Calculated properties

## monoclinic Ca2 In1 O6 Pt1 (space group P21/c)
DFT (r2SCAN) results
magnitude of e²qQ/h at the In site: 45.4 MHz
highest In NQR frequency: 7.41 MHz

## monoclinic K1 La2 O6 Ta1 (space group C2/m)
DFT (r2SCAN) results
electron occupation of the 3p subshell per potassium atom: 5.9
DOS-weighted average of E − E_VBM over occupied K 3p states: -11.97 eV
electron occupation of the 5d subshell per lanthanum atom: 1.1
DOS-weighted average of E − E_VBM over occupied La 5d states: -2.06 eV
electron occupation of the 4f subshell per lanthanum atom: 0.2
DOS-weighted average of E − E_VBM over occupied La 4f states: -1.00 eV

## triclinic Co2 Sn13 (space group P-1)
PBEsol+DMFT at 600 K with a fixed double counting, paramagnetic results
DMFT gap in the paramagnetic phase: 0.0 eV
DMFT quasiparticle mass enhancement m*/m_b: 1.09
Sommerfeld parameter γ per f.u. in dynamical mean-field theory (DMFT): 14.8 mJ/(mol K²)
largest unscreened (instantaneous) local moment along one axis within DMFT: 1.34 μ_B
maximum single-axis long-lived local moment of the paramagnetic phase from DMFT: 0.07 μ_B

## monoclinic Ir3 Ni1 Si4 (space group P21/m)
DFT (r2SCAN) results
net magnetization: 0.0 μB/atom

## tetragonal Au1 Ca3 Sn2 (space group P4/mmm)
DFT (PBEsol) results
out-of-plane (c-axis) ρλ product: 29.61 10⁻¹⁶ Ω m²

## tetragonal Cd1 Te2 Zn1 (space group I-42d)
HSEsol results
static dielectric constant: 10

## Sr2Pt4P3 (space group I-4m2)
DFT (r2SCAN) results
imaginary part of the interband dielectric function at 3 eV: 11
imaginary part of the interband dielectric function at 5 eV: 6.7

## F-43m ZnSe(110) on P-4m2 Ga2AsP(100) [zincblende (110)]
r²SCAN+rVV10 with dielectric-dependent hybrid r²SCAN band edges results
remark: not checked against measurements
valence band discontinuity ΔE_v (positive if higher in ZnSe): -0.98 eV
conduction band discontinuity ΔE_c (positive if higher in ZnSe): -0.08 eV

## monoclinic C14H14O3 (space group P21)
r²SCAN+rVV10 results
Bader partial charge averaged over C sites: 0.17 e
Bader partial charge averaged over H sites: 0.09 e
Bader partial charge averaged over O sites: -1.22 e

## rhombohedral Cd1 Ga4 Sb4 Se1 (space group R3m), at a temperature of 300 K
r²SCAN+rVV10 results
frequency below which phonons contribute 50% of κ_L: 40 cm^-1
frequency below which phonons contribute 90% of κ_L: 81 cm^-1

## monoclinic In2 O7 V2 (space group C2/m)
r²SCAN+U results
remark: the magnetic order is undecided
site magnetic moment (max.): 0.87 μ_B
volume magnetization μ_0M: 0.16 T
energy by which FM order is favored over the best competing order: 0.0 meV per magnetic atom

## Bi2Te (space group I41/amd)
r²SCAN+rVV10 results
enthalpy of formation: -0.1 eV atom⁻¹

## tetragonal Ga4 Sb2 Se1 Sn1 (space group I-42m), Sb-on-Se antisite defect, optimal growth conditions for forming the defect
r²SCAN+rVV10 with HSE06 band edges results
defect formation energy at mid-gap: -0.09 eV

## monoclinic Ag3 Li2 O6 Re1 (space group C2/m)
HSE06, of the electrons alone, at long wavelengths results
optical anisotropy Δn: 0.259
n: 2.484

## rhombohedral Al9 Sr5 (space group R-3m)
DFT (r2SCAN) results
one-dimensional rms displacement of Sr atoms at 0 K: 0.045 Å
one-dimensional rms displacement of Al atoms at 0 K: 0.058 Å

## BaFe2(SeO3)4 (space group P2/c), at 600 K
r²SCAN+U results
ω at 50% κ_ph accumulation (100 nm grains): 53 cm^-1
ω at 90% κ_ph accumulation (100 nm grains): 287 cm^-1